Computed values

hexagonal SrZnSi (P6_3/mmc), neutral Sr vacancy, 24-atom cell, μ_i = μ_i(pure element) by SevenNet-0 (machine-learned potential) => defect formation energy 2.7 eV
orthorhombic CaCuSn (Pnma), neutral Ca self-interstitial, 24-atom cell, μ_i = μ_i(pure element) by PET-OMat-S (machine-learned potential) => defect formation energy 2.3 eV